Simulation summary

When the (101) surface of Sc2HfIn3 in P4/mmm (6.1 Å film) is calculated with HSE06, the work function is 3.73 eV.

When a (110)-oriented surface of CrRh3 in Pm-3m, no. 221 (terminated by CrRh over 2 Rh) is calculated with r2SCAN, the work function is 4.25 eV.

When a (011)-oriented surface of CrPd in Cmcm, no. 63 is calculated with r2SCAN, the work function is 4.31 eV.

When a (10-17)-oriented surface of AgGaAl2 in R-3m, no. 166 is calculated with r2SCAN, the work function is 4.33 eV.